First-principles data

[r2SCAN+rVV10] (0001) Ag2F6Pt surface (space group R-3), terminated by 3 F, with Ag beneath, from the bulk band edges: surface ionization energy = 7.64 eV
[HSE06] Be2H6Ra (space group C2/c): theoretical least direct gap = 3.48 eV, theoretical band gap with spin-orbit coupling = 3.48 eV, theoretical least direct gap with spin-orbit coupling = 3.48 eV
[revTPSS] HfRu8Si7 (space group Pm-3m): volume = 12.8 Å³/atom
[r2SCAN+rVV10 shifted to the HSE06 gap] C14H18F2N6O6 (space group P-1): refractive index at 589 nm (at 21° from b) = 1.47, refractive index at 589 nm (at 25° from c) = 1.74, refractive index at 589 nm (at 40° from a) = 1.93
[r2SCAN+rVV10 with HSE06 band edges] cubic zinc sulfide (110)/rhombohedral RbLaO2(10-14) junction: valence offset (film less substrate) = -0.122 eV, conduction offset (film less substrate) = -1.46 eV
[r2SCAN with spin–orbit coupling] kesterite Ag2SnTe4Zn, electrons (remark: The undoped crystal's own electrons and holes change the coefficient by 10 μV/K or more up to 10¹⁸ per cm³ at 600 K and up to 10¹⁹ at 900 K, and the second set's often at heavier doping and lower temperature too. Those values hang on the gap, and on giving electrons and holes the same relaxation time. r2SCAN usually makes a gap too narrow. HSE06 gives these bands a gap of 0.69 eV): highest power factor over relaxation time (with a coefficient of at least 100 microvolt per K, 300 K) = 4.1 ×10¹⁰ W/(m K² s)
[r2SCAN] Bi2MgO6Zr (space group R3): theoretical least direct gap slope with log volume = 1.87 eV, hydrostatic bulk modulus = 81.2 GPa
[r2SCAN] PtRhSc2 (space group P4/mmm): interband ε2 (3 eV) = 4.9, interband ε2 (5 eV) = 14
[r2SCAN] GaRhS3 (space group Pnma), at 300 K: frequency below which heat is carried in 100 nm grains (50%) = 84 cm-1, frequency below which heat is carried in 100 nm grains (90%) = 151 cm-1
[r2SCAN+rVV10] cubic LaRu2(100)/cubic silicon(100) junction: shortest distance across = 2.32 Å, interface dipole = -1.49 eV
[r2SCAN shifted to the HSE06 gap] Sr2ScAlO5 (space group Ima2): refractive index at long wavelengths = 1.82, electronic permittivity = 3.32, refractive index at 589 nm = 1.85, birefringence at long wavelengths = 0.057, birefringence at 589 nm = 0.061, Abbe number = 44
[r2SCAN+rVV10] tetragonal magnesium fluoride (110)/tetragonal palladium sulfide (101) junction: work of separation = 0.62 J/m², shortest distance across = 2.26 Å, interface dipole = 0.63 eV
[r2SCAN+U and PBEsol+U] mullite-type Bi2Fe4O9: highest polar longitudinal frequency = 831 cm-1
[r2SCAN+rVV10] C18H12CrF6 (space group P-1): energy above hull = 395 meV/atom, cohesive energy = 5.05 eV/atom, density = 1.83 g/cm³
[rev-vdW-DF2] AsBi (space group R3m): volume = 28.3 Å³/atom
[r2SCAN+U] InMoO4 (space group C2/c): field gradient Vzz (In) = -7.12 ×10²¹ V/m², field gradient's asymmetry (In) = 0.64, quadrupole coupling size (In) = 133 MHz, highest NQR line (In) = 21.4 MHz, field gradient Vzz (Mo) = -3.22 ×10²¹ V/m², field gradient's asymmetry (Mo) = 0.50
[r2SCAN] Ti3Co2Cu (space group P-3m1), (11-20) surface, 8.4 Å film (remark: doubtful): work function = 4.07 eV
[HSE06] LuTaO4 (space group Cmc21): transverse speed of sound in a polycrystal = 2.808 km/s, elastic Debye temperature = 393.7 K
[r2SCAN] CuPRu (space group F-43m): elastic constant C44 = 67.28 GPa, Poisson's ratio (Hill average) = 0.352, longitudinal speed of sound in a polycrystal = 6.022 km/s, transverse speed of sound in a polycrystal = 2.879 km/s, elastic Debye temperature = 405.7 K
[BEEF-vdW] BaCl3Cs (space group P4/mbm): volume = 42.2 Å³/atom
[r2SCAN] PdPt9Sc2 (space group P4/mmm): nearest neighbours (Sc–Pt) = 2.79 Å, nearest neighbours (Pd–Pt) = 2.80 Å, nearest neighbours (Pt–Pt) = 2.80 Å
[r2SCAN] Al4Ga2P3Sb3 (space group P-4m2): lattice constant a = 4.107 Å, lattice constant c = 17.47 Å, density = 3.977 g/cm³, mean distance to the nearest neighbour = 2.474 Å
[r2SCAN with HSE06 band edges] Ba3Al(BO3)3 (space group R-3), K on Ba's site, in the growth that favours it most (remark: further charges may be stable): formation energy with Fermi level at valence band top (charge 0) = 1.19 eV, formation energy with Fermi level at valence band top (charge -1) = 2.54 eV
[r2SCAN] BaO3Ti (space group P-3m1): mean Bader charge (Ba) = 1.60 e, mean Bader charge (Ti) = 2.30 e, mean Bader charge (O) = -1.30 e
[r2SCAN] GaRh3Y2 (space group R-3m): bulk modulus = 141 GPa
[r2SCAN] CLaMn2ScSi2 (space group Cm): formation energy = -0.52 eV/atom
[r2SCAN] Au2In3IrY3 (space group P-62m): electrons per atom (filled shells, In 5s) = 1.2, band centre from the Fermi level (filled shells, In 5s) = -5.91 eV, electrons per atom (filled shells, In 5p) = 2.3, band centre from the Fermi level (filled shells, In 5p) = -2.65 eV
[LDA] Al2As2BP (space group P3m1), +1% biaxial strain in the (0001) plane, other dimensions held: theoretical band gap = 0.35 eV
[r2SCAN] Sc2HfCO2 (space group P63/mmc), (10-12) surface: surface energy = 1.64 J/m2
[rVV10] Cr2I2OTe (space group Pmmn), at 1 GPa: volume = 23.4 Å³/atom
[DD-RSH-CAM] BaP8 (space group P-1), Ge on the P site, site 2i at 0.1 0.73 0.96: transition level above valence band (+1/0) = 0.28 eV, transition level below conduction band (+1/0) = 1.18 eV, transition level above valence band (0/-1) = 0.41 eV, transition level below conduction band (0/-1) = 1.05 eV
[HSE06] non-crystalline Zr33.33O66.67, O self-interstitial, mean over sites (remark: this method failed its lab check; a learned potential made the glass): transition level above valence band (+1/0) = 1.28 eV, transition level below conduction band (+1/0) = 3.93 eV, transition level above valence band (0/-1) = 2.41 eV, transition level below conduction band (0/-1) = 2.80 eV, transition level above valence band (-1/-2) = 1.43 eV, transition level below conduction band (-1/-2) = 3.78 eV